DFT results

GdAg6O8Cl [Fm-3m]
functional: DFT (r2SCAN)
Gd local moment: 6.89 Bohr magnetons

C14H8AsF8N3S [C2/c]
functional: r²SCAN+rVV10
distance to the convex hull: 277 meV atom⁻¹
crystal binding energy relative to isolated atoms: 4.96 eV/atom
ρ_calc: 2.02 g/cc